Computed values

PBE run on RbKLa2Te4 [C2/m] finished: unit cell volume = 651.5 Å³, number of atoms in the cell = 16
revTPSS run on rock-salt PbTe [Fm-3m] finished: unit cell volume (Z = 4) = 273.1 Å³
PBEsol run on NbInPb2O6 [P4/mmm] finished: unit cell volume = 136.7 Å³, number of formula units Z = 1
r2SCAN run on Ti8CN6 [Fm-3m] finished: cell volume (60 atoms) = 609.0 Å³, volume per atom = 10.15 Å³